First-principles data

the study of adsorption in HSE06 (starting from r2SCAN's structures) predicts that the (001) orthorhombic Bi2Ba5O2 surface in Pnma (slab: large) (remark: at this coverage) has a H adsorption energy (HSE06) of 0.13 eV. the study of adsorption in HSE06 (starting from r2SCAN's structures) predicts that the (131) surface of MgZr5N6 in C2/m has a H adsorption energy (HSE06) of -0.26 eV, a S adsorption energy (HSE06) of -1.40 eV and a hydrogen adsorption energy minus sulfur adsorption energy with the HSE06 hybrid functional of 1.14 eV.